Calculated properties

Within r2SCAN meta-GGA, fluorite protactinium(IV) oxide is found to have a unit cell volume of 160.7 Å³ and a number of formula units Z of 4.

ZnCuPd2 (C2/m, no. 12) was studied in PET-OMat-S (machine-learned potential), where its unit cell volume (Z = 2) equals 113.9 Å³ and its volume per atom equals 14.24 Å³.